LDA gives PdMn (No. 123) a volume of the conventional unit cell (2 atoms) of 26.46 Å³ and a volume per atom of 13.23 Å³. r²SCAN predicts that Tl2HSBr (No. 99) has a volume of the conventional unit cell of 132.5 Å³ and a number of formula units Z of 1. GGA-PBEsol predicts that Na2SnGeTe4 (Fmm2) has a volume of the conventional unit cell of 1160 Å³ and a number of atoms in the cell of 32. GGA-PBE predicts that SbNiO3 (P4mm) has a volume of the conventional unit cell of 57.65 Å³ and a number of formula units Z of 1. PET-OMat-S (machine-learned potential) gives Hf5Cd (No. 123) a volume of the conventional unit cell of 133.0 Å³, a number of formula units Z of 1 and a volume per atom of 22.16 Å³. GGA-PBEsol gives SrAuAl2Ge (No. 107) a volume of the conventional unit cell (Z = 2) of 206.5 Å³ and a volume per atom of 20.65 Å³. GGA-PBE predicts that MnP-type IrSi has a volume of the conventional unit cell (8 atoms) of 115.1 Å³. r²SCAN predicts that VPt2Zn (No. 123) has a volume of the conventional unit cell of 57.20 Å³, a number of formula units Z of 1 and a volume per atom of 14.30 Å³. r2SCAN+D4 predicts that Bi2Te (P-3m1) has a volume of the conventional unit cell of 318.6 Å³, a number of formula units Z of 3 and a volume per atom of 35.40 Å³. r2SCAN+rVV10 predicts that Ba2CuP (No. 194) has a volume of the conventional unit cell (8 atoms) of 262.9 Å³. PET-OMat-S (machine-learned potential) gives HfTiZrSn (No. 99) a volume of the conventional unit cell (Z = 1) of 84.07 Å³ and a volume per atom of 21.02 Å³. r²SCAN predicts that Ga4Ge3SiO8N4 (No. 3) has a volume of the conventional unit cell of 202.6 Å³ and a number of formula units Z of 1.